Simulation summary

Calculations on La6MgInC2 (P4/mmm) with r2SCAN+rVV10 yield a unit cell volume (10 atoms) of 290.8 Å³.
Calculations on Cu2 Fe1 O6 Sr3 (#12) with PET-OMat-S (machine-learned potential) yield a conventional cell volume (Z = 2) of 328.9 Å³.
Calculations on CuAgBr2 (P-4m2) with PET-MAD-S 1.6 (machine-learned potential) yield a conventional cell volume (Z = 1) of 104.4 Å³.
Calculations on Ga3 Nb1 (#139) with HSEsol yield a volume of the unit cell (Z = 2) of 122.3 Å³.
Calculations on Al10 As1 P8 Sb1 (#6) with GFN1-xTB (tight binding) yield a unit cell volume of 435.7 Å³, a number of formula units Z of 1 and a volume per atom of 21.79 Å³.
Calculations on Rh2 Ta1 Zr1 (#123) with rev-vdW-DF2 yield a unit cell volume (4 atoms) of 66.86 Å³.
Calculations on Ge1 Mn4 Ru1 (#65) with HSE (remark: doubtful) yield a volume of the unit cell (12 atoms) of 189.2 Å³.
With r2SCAN+rVV10, we obtain for PbGe3Te4 (R3m) a unit cell volume (hexagonal axes) of 721.7 Å³ and a number of atoms in the cell of 24.
With r²SCAN, we obtain for As2 In4 P1 Sb1 (#111) a unit cell volume of 235.0 Å³, a number of formula units Z of 1 and a volume per atom of 29.38 Å³.
With r²SCAN, we obtain for La3 Sb1 Si3 (#123) a unit cell volume (7 atoms) of 207.8 Å³.
Calculations on Al1 B1 C2 Gd2 (#166) with r²SCAN yield a volume of the unit cell (hexagonal axes, Z = 6) of 514.8 Å³.
With SCAN+rVV10, we obtain for In2 La5 Lu1 N2 (#139) a unit-cell volume (Z = 2) of 509.8 Å³.
With rVV10, we obtain for S8 Se2 Ta2 W3 (#8) a cell volume (30 atoms) of 590.9 Å³.
With r2SCAN+rVV10, we obtain for Br5 Hg2 Ta1 (#107) a unit-cell volume of 524.2 Å³ and a number of atoms in the cell of 16.
With GGA-PBEsol, we obtain for orthorhombic Cu₂GeSe₃ a cell volume V of 254.6 Å³, a number of atoms in the cell of 12 and a volume per atom of 21.21 Å³.
Calculations on LaAlSi (I41md) with rev-vdW-DF2 yield a unit cell volume (Z = 4) of 274.8 Å³.
Calculations on Ag2 Rh5 (#139) with PET-MAD-S 1.6 (machine-learned potential) yield a unit cell volume of 205.7 Å³ and a number of formula units Z of 2.
Calculations on As3 Ga5 Sb2 (#160) with r²SCAN yield a unit cell volume (hexagonal axes) of 756.6 Å³ and a number of formula units Z of 3.
With GGA-PBE, we obtain for Au2 Nb1 (#191) a unit cell volume (Z = 1) of 52.62 Å³ and a volume per atom of 17.54 Å³.
With r2SCAN+rVV10, we obtain for Cl6 Cs2 Hg1 Mn1 (#225) a volume of the conventional unit cell of 1103 Å³ and a number of atoms in the cell of 40.
Calculations on As2 B1 In2 Sb1 (#44) with GGA-PBEsol yield a unit cell volume (12 atoms) of 291.2 Å³.
Calculations on Cl6 Hg2 Sn1 (#160) with r²SCAN yield a unit cell volume (hexagonal axes, 27 atoms) of 832.1 Å³.
With r2SCAN+rVV10, we obtain for HfZrSe4 (P2/m) a cell volume V (6 atoms) of 152.5 Å³.
With r2SCAN+rVV10, we obtain for Ag1 Al2 Cl7 (#13) a unit cell volume (Z = 2) of 505.6 Å³.
Calculations on Ti3Ta3C4 (P3m1) with HSE yield a cell volume (10 atoms) of 127.2 Å³ and a volume per atom of 12.72 Å³.
With r²SCAN, we obtain for SnSiO4 (Cc) a volume of the conventional unit cell of 391.1 Å³ and a number of formula units Z of 4.
With r²SCAN, we obtain for Al1 Ce3 (#194) a unit cell volume of 211.9 Å³ and a number of atoms in the cell of 8.
Calculations on D022 TaGa₃ with PET-OMat-S (machine-learned potential) yield a unit cell volume (Z = 2) of 128.2 Å³.
Calculations on Au2 Cd1 Sn1 (#216) with GGA-PBE yield a volume of the unit cell of 341.2 Å³ and a number of atoms in the cell of 16.
Calculations on Ba2LaTeO6 (C2/m) with r²SCAN yield a unit cell volume (Z = 2) of 334.4 Å³.
Calculations on Hg5 Te1 Tl2 (#8) with r²SCAN yield a conventional cell volume (16 atoms) of 490.1 Å³.
Calculations on Mg1 O3 Zn2 (#44) with r²SCAN yield a unit-cell volume (12 atoms) of 141.6 Å³.